crystal  symmetry  functional  result
Na₇TaO₆  R3  r2SCAN  unit cell volume (hexagonal axes) 542.6 Å³; number of atoms in the cell 42; volume per atom 12.92 Å³
Ta₁₁Mn  Cmmm  N12  unit cell volume 409.7 Å³; number of atoms in the cell 24
YIn₃N₄  Cm  r2SCAN  conventional cell volume 259.5 Å³; number of formula units Z 2
tetragonal LiNH₂  -  r2SCAN  volume of the conventional unit cell (Z = 8) 250.6 Å³; volume per atom 7.830 Å³
PbRuO₃  Imma  PBE  cell volume 252.7 Å³; number of formula units Z 4
Sc₃Se₂S  Immm  r2SCAN  conventional cell volume (Z = 2) 234.4 Å³
Sr₂HfTiO₆  Fm3̄m  PBEsol+U  cell volume V 512.7 Å³; number of formula units Z 4; volume per atom 12.82 Å³
ordered ZnS₀.₅Te₀.₅  P3m1  Stillinger-Weber (force field)  unit cell volume 97.11 Å³; number of atoms in the cell 4
SnSi₅  I4̄m2  r2SCAN  conventional cell volume (12 atoms) 267.1 Å³
Hf3Mn8Al  P3m1  r2SCAN  conventional cell volume (Z = 1) 182.8 Å³
Ga₄TeSe₂S  Pm  PET-MAD-S 1.6+D3(BJ) (machine-learned potential)  unit-cell volume 202.8 Å³; number of formula units Z 1
Al₄N₃P  P3m1  LDA  unit cell volume 97.81 Å³; number of formula units Z 1
LiTl₂O₂F₃  P3̄m1  r2SCAN+rVV10  cell volume (Z = 1) 145.1 Å³
alpha-DyAl₃  -  r2SCAN  volume of the conventional unit cell 305.0 Å³; number of atoms in the cell 16; volume per atom 19.06 Å³
Rb2HgSnTe4  I-42m  r2SCAN+rVV10  conventional cell volume (16 atoms) 573.1 Å³; volume per atom 35.82 Å³
CsKAg₂ZrS₄  P2  MACE-MPA-0 (machine-learned potential)  volume of the conventional unit cell 268.2 Å³; number of formula units Z 1
PbAu₂O₅  P1  r2SCAN+rVV10  unit cell volume (80 atoms) 1162 Å³
Ca₂TeCl₂  P3̄m1  r2SCAN  cell volume 141.2 Å³; number of atoms in the cell 5
CdCo3Al2  P4/mmm  AM05  unit-cell volume 73.45 Å³; number of atoms in the cell 6
NbSnS₂Se₂  C2/m  rev-vdW-DF2  volume of the unit cell 281.5 Å³; number of formula units Z 2
CuGaGe₂P₄  P4̄2m  r2SCAN+rVV10  unit cell volume (8 atoms) 153.5 Å³
InGaTe3  Cmc21  r2SCAN+D3(BJ)+SOC  unit cell volume (20 atoms) 645.5 Å³
rock-salt PbSe  -  PBEsol  unit-cell volume 226.7 Å³; number of formula units Z 4
NiIr₄In₅  P4/mmm  r2SCAN  volume of the conventional unit cell 164.5 Å³; number of formula units Z 1
Si2GeSn  Cm  HSE06  conventional cell volume (8 atoms) 153.7 Å³
Sn3As3P  I213  HSE06  unit-cell volume (56 atoms) 1518 Å³
Ti2TaNi3Ge3  Amm2  PBE  volume of the conventional unit cell 256.2 Å³; number of formula units Z 2
Ti₄Cu  I4/m  SOGGA  conventional cell volume 154.3 Å³; number of atoms in the cell 10; volume per atom 15.43 Å³
ordered Hf₀.₅Ti₀.₅Mn  P4/mmm  r2SCAN  unit-cell volume (4 atoms) 65.20 Å³
CdAsBr₂  P3̄m1  r2SCAN+rVV10  volume of the unit cell 221.2 Å³; number of atoms in the cell 8
TiRhAs  F-43m  TPSS  cell volume 201.8 Å³; number of formula units Z 4
Na₄MnNp₃Se₈  R3̄m  r2SCAN+rVV10  volume of the unit cell (hexagonal axes, Z = 3) 1213 Å³; volume per atom 25.28 Å³